Computed values

r2SCAN predicts that Nb<sub>2</sub>Li<sub>8</sub>O<sub>9</sub> [No. 2] has an ε<sub>∞</sub> of 3.66, an ε<sub>ionic</sub> of 16.1, a refractive index (RI) of 1.91, a birefringence of 0.057, a below-bandgap Fresnel reflectance of 0.098 and an electronic polarizability α<sub>e</sub> of 20.2 Å³ per formula unit. r2SCAN and r2SCAN+rVV10 gives AlInSb<sub>2</sub> [No. 115] an ε<sub>∞</sub> of 12.0, an ε<sub>ionic</sub> of 1.70, a refractive index (RI) of 3.46, a birefringence of 0.005, a below-bandgap Fresnel reflectance of 0.304 and an electronic polarizability α<sub>e</sub> of 23.8 Å³ per formula unit. HSE06 predicts that Ca4DyO(BO3)3 [Cm] has an ε<sub>∞</sub> of 2.89, a refractive index (RI) of 1.70, a birefringence of 0.037, a below-bandgap Fresnel reflectance of 0.067 and an electronic polarizability α<sub>e</sub> of 20.5 Å³ per formula unit. HSEsol predicts that Al4SiTe4 [I-4] has an ε<sub>∞</sub> of 7.93, a wavenumber of the lowest optical phonon at the Γ point of 77 cm^-1 and a highest zone-centre vibrational frequency including the LO shift of 453 cm^-1. HSE06 gives SrCaF4 [R-3m] an ε<sub>∞</sub> of 2.11, a refractive index (RI) of 1.45, a birefringence of 0.002, a below-bandgap Fresnel reflectance of 0.034 and an electronic polarizability α<sub>e</sub> of 5.73 Å³ per formula unit. r2SCAN gives Sn<sub>2</sub>Mg<sub>3</sub>O<sub>7</sub> [No. 36] (remark: has imaginary modes) an ε<sub>∞</sub> of 3.60, a refractive index (RI) of 1.90, a birefringence of 0.018, a below-bandgap Fresnel reflectance of 0.096, an electronic polarizability α<sub>e</sub> of 14.7 Å³ per formula unit and a highest infrared-active longitudinal optical mode frequency of 742 cm^-1. HSE06 gives Al<sub>4</sub>BaS<sub>7</sub> [No. 31] an ε<sub>∞</sub> of 4.47, a refractive index (RI) of 2.11, a birefringence of 0.004, a below-bandgap Fresnel reflectance of 0.128 and an electronic polarizability α<sub>e</sub> of 35.4 Å³ per formula unit. r2SCAN gives PdBaF<sub>6</sub> [No. 166] (remark: has imaginary modes) an ε<sub>∞</sub> of 2.83, a refractive index (RI) of 1.68, a birefringence of 0.081, a below-bandgap Fresnel reflectance of 0.065, an electronic polarizability α<sub>e</sub> of 10.5 Å³ per formula unit and a highest infrared-active longitudinal optical mode frequency of 636 cm^-1. HSE06 gives SrFe3(P2O7)2 [P21/c] an ε<sub>∞</sub> of 2.86, a refractive index (RI) of 1.69, a birefringence of 0.024, a below-bandgap Fresnel reflectance of 0.066 and an electronic polarizability α<sub>e</sub> of 23.8 Å³ per formula unit. r2SCAN and r2SCAN+rVV10 predicts that InYSe<sub>2</sub> [No. 166] has an ε<sub>∞</sub> of 8.51, an ε<sub>ionic</sub> of 21.3, a refractive index (RI) of 2.92, a birefringence of 0.230, a below-bandgap Fresnel reflectance of 0.240 and an electronic polarizability α<sub>e</sub> of 19.1 Å³ per formula unit. r2SCAN predicts that CaGeSeO6 [P312] has an ε<sub>∞</sub> of 3.40, an ε<sub>ionic</sub> of 6.38, a refractive index (RI) of 1.84, a birefringence of 0.174, a below-bandgap Fresnel reflectance of 0.088 and an electronic polarizability α<sub>e</sub> of 11.1 Å³ per formula unit. Experiment gives Nb2PbO6 (changbaiite (trigonal), R3m) a refractive index of 2.485 (at 589 nm, along c). r2SCAN gives Nb<sub>2</sub>PbO<sub>6</sub> [No. 146] (remark: has imaginary modes) an ε<sub>∞</sub> of 5.48, a refractive index (RI) of 2.34, a birefringence of 0.020, a below-bandgap Fresnel reflectance of 0.161, an electronic polarizability α<sub>e</sub> of 17.7 Å³ per formula unit and a highest infrared-active longitudinal optical mode frequency of 917 cm^-1. r2SCAN and r2SCAN+rVV10 predicts that AgC2N2H4S [P-1] has an ε<sub>∞</sub> of 3.51, an ε<sub>ionic</sub> of 2.32, a refractive index (RI) of 1.87, a birefringence of 0.317, a below-bandgap Fresnel reflectance of 0.093 and an electronic polarizability α<sub>e</sub> of 12.5 Å³ per formula unit. r2SCAN+rVV10 and HSE06 predicts that OsK<sub>2</sub>Br<sub>6</sub> [No. 139] (remark: has imaginary modes) has an ε<sub>∞</sub> of 3.94, a refractive index (RI) of 1.99, a birefringence of 0.090, a below-bandgap Fresnel reflectance of 0.109, an electronic polarizability α<sub>e</sub> of 31.7 Å³ per formula unit and a highest infrared-active longitudinal optical mode frequency of 250 cm^-1. HSE06 predicts that FeGa2F9 [P-3m1] has an ε<sub>∞</sub> of 2.12, a refractive index (RI) of 1.46, a birefringence of 0.002, a below-bandgap Fresnel reflectance of 0.035 and an electronic polarizability α<sub>e</sub> of 10.7 Å³ per formula unit. HSE06 gives SnCo<sub>4</sub>S<sub>8</sub> [No. 216] an ε<sub>∞</sub> of 9.71, a refractive index (RI) of 3.12, a birefringence of 0.000, a below-bandgap Fresnel reflectance of 0.264 and an electronic polarizability α<sub>e</sub> of 41.0 Å³ per formula unit.